compound	system	method	energy of the lowest-lying structure found with net charge -1 and pair distance 4.5 Å, referenced to the closest pair [eV]
wurtzite gallium mononitride	beryllium incorporated on the gallium sublattice adjacent to boron incorporated on the gallium sublattice (Be<sub>Ga</sub>–B<sub>Ga</sub>)	r²SCAN	-0.08